DFT (r2SCAN) run on LiRhSe2 in P-3m1 finished: volume of the unit cell (Z = 1) = 71.90 Å³